Calculated properties

formula	space group	system	theory	remark	result
K₃CmSb₂O₆	P-3m1	-	DFT-r2SCAN	-	distance to the next valence band of its spin 0.12 eV
C₈H₁₂N₂S₂Zn₂	Cmc2₁	-	r2SCAN+rVV10	-	elastic constant (C44) 13.5 GPa; elastic constant (C55) 11.2 GPa; elastic constant (C66) 10.3 GPa
MoPt₂Te₆ (molybdenum platinum telluride)	C2/m	-	MGGAC	-	density of states within about 0.2 eV of the Fermi level 0.240 states/eV per atom; spin polarisation near the Fermi level 27.56 %; largest spin moment on one atom 2.332 μB
Hf₂O₅Sc₂Se₂	I4/mmm	-	DFT-r2SCAN	-	volume 16.0 Å³/atom
Sr3In4O9	R32	-	DFT-r2SCAN	-	net magnetic moment 0.00 μB/atom
ordered PbBe₂S₁.₅Se₁.₅	P3m1	-	PET-MAD-S 1.6 (machine-learned potential)	without LO-TO splitting	highest zone-center phonon frequency 541 cm-1
YVB₄ (yttrium vanadium boride)	P6/mmm	-	DFT-PBEsol	-	lowest optical phonon at the zone centre (negative if imaginary) 220.0 cm⁻¹; resistivity from phonons at 300 K (in the basal plane) 8.455 μΩ cm; resistivity from phonons at 300 K (along c) 20.08 μΩ cm; electron-phonon coupling constant λ 0.203; electrons' mean free path at 300 K 18.03 nm
AgZnInTe₃ (silver zinc indium telluride)	Cm	N-for-Te substitution (N_Te), site 2a at 0.17 0 0.94, in the growth that favours it most	r2SCAN+rVV10 with HSE06 band edges	-	formation energy with Fermi level in mid gap 2.62 eV
Nb₃Cu₂ intermetallic	I4/mmm	-	DFT-HSE06	-	theoretical band gap 0.00 eV
CoNi2Si6	Cmcm	(031) surface, no spin	DFT-PBEsol	-	work function 4.92 eV
Ba₃Sc₂NpO₉ (barium scandium neptunium oxide)	P-3m1	-	DFT-r2SCAN	-	site moments (Np) 1.00 μB
Y4AuS3	Cmmm	-	DFT-r2SCAN	-	electrons per atom (filled shells, Y 4d) 2.2; band centre from the Fermi level (filled shells, Y 4d) -3.23 eV; electrons per atom (filled shells, Au 5d) 9.5; band centre from the Fermi level (filled shells, Au 5d) -5.42 eV; electrons per atom (filled shells, S 3p) 4.7; band centre from the Fermi level (filled shells, S 3p) -5.08 eV